Computed values

DFT (r2SCAN) predicts that gudmundite (FeSbS) has an ion-clamped dielectric constant of 22.8, an ionic dielectric constant of 11.0, a refractive index n of 4.78, a refractive index anisotropy (Δn) of 0.080, a R (below Eg) of 0.428 and a high-frequency polarizability α∞ of 10.4 Å³ per formula unit.
DFT (r2SCAN) gives cubic Zn4OS3 (P-43m) an ion-clamped dielectric constant of 5.38, an ionic dielectric constant of 4.06, a refractive index n of 2.32, a refractive index anisotropy (Δn) of 0.000, a R (below Eg) of 0.158 and a high-frequency polarizability α∞ of 19.7 Å³ per formula unit.
DFT (r2SCAN) predicts that rhombohedral CsTlO2 (R-3m) has an ion-clamped dielectric constant of 5.12, an ionic dielectric constant of 11.3, a refractive index n of 2.26, a refractive index anisotropy (Δn) of 0.268, a R (below Eg) of 0.150 and a high-frequency polarizability α∞ of 10.1 Å³ per formula unit.
hybrid DFT (HSE06) predicts that orthorhombic Na4CoAuO5 (Cmcm) has an ion-clamped dielectric constant of 3.45, a refractive index n of 1.86, a refractive index anisotropy (Δn) of 0.236, a R (below Eg) of 0.090 and a high-frequency polarizability α∞ of 15.3 Å³ per formula unit.
hybrid DFT (HSE06) predicts that cubic TiFeRuSn (F-43m) has an ion-clamped dielectric constant of 45.2, a refractive index n of 6.73, a refractive index anisotropy (Δn) of 0.000, a R (below Eg) of 0.549 and a high-frequency polarizability α∞ of 13.1 Å³ per formula unit.
r2SCAN and HSE06 gives Sr2InOsO6 (P21/c) an ion-clamped dielectric constant of 4.59, an ionic dielectric constant of 12.7, a refractive index n of 2.14, a refractive index anisotropy (Δn) of 0.010, a R (below Eg) of 0.132 and a high-frequency polarizability α∞ of 17.1 Å³ per formula unit.
hybrid DFT (HSE06) predicts that Sr2Ag2NiO2Se2 (I4/mmm) has an ion-clamped dielectric constant of 6.23, a refractive index n of 2.50, a refractive index anisotropy (Δn) of 0.172, a R (below Eg) of 0.183 and a high-frequency polarizability α∞ of 24.7 Å³ per formula unit.
DFT (r2SCAN) gives trigonal KInW2O8 (P-3m1) an ion-clamped dielectric constant of 2.82, an ionic dielectric constant of 3.35, a refractive index n of 1.68, a refractive index anisotropy (Δn) of 0.035, a R (below Eg) of 0.064 and a high-frequency polarizability α∞ of 19.3 Å³ per formula unit.
hybrid DFT (HSE06) predicts that orthorhombic Mg(NH3)2Br2 (Pnma) has an ion-clamped dielectric constant of 2.77, a refractive index n of 1.67, a refractive index anisotropy (Δn) of 0.027, a R (below Eg) of 0.062 and a high-frequency polarizability α∞ of 12.2 Å³ per formula unit.
hybrid DFT (HSE06) gives monoclinic KPrPdO3 (C2/m) an ion-clamped dielectric constant of 4.38, a refractive index n of 2.09, a refractive index anisotropy (Δn) of 0.329, a R (below Eg) of 0.125 and a high-frequency polarizability α∞ of 12.0 Å³ per formula unit.
hybrid DFT (HSE06) predicts that β-Y2Si2O7 has an ion-clamped dielectric constant of 2.95, a refractive index n of 1.72, a refractive index anisotropy (Δn) of 0.057, a R (below Eg) of 0.070 and a high-frequency polarizability α∞ of 13.5 Å³ per formula unit. Experiment gives Y2Si2O7 (phase not stated) a refractive index of 1.738 (at 589 nm, middle principal value).
hybrid DFT (HSE06) predicts that monoclinic Y4TiO4Se4 (C2/m) has an ion-clamped dielectric constant of 6.67, a refractive index n of 2.58, a refractive index anisotropy (Δn) of 0.631, a R (below Eg) of 0.195 and a high-frequency polarizability α∞ of 38.8 Å³ per formula unit.